DFT results

With r²SCAN+rVV10, we obtain for TlIn3P4 (P-43m, #215) a net magnetic moment of 0.00 μB/formula unit.